| Crystal | Symmetry | Method | Result |
|---|---|---|---|
| O8SnZr3 | I-42m | MACE-MPA-0 (machine-learned potential) | conventional cell volume (24 atoms) 283.8 Å³ |
| Br6Cs2RbW | Fm-3m | PBEsol | conventional cell volume (Z = 4) 1468 Å³ |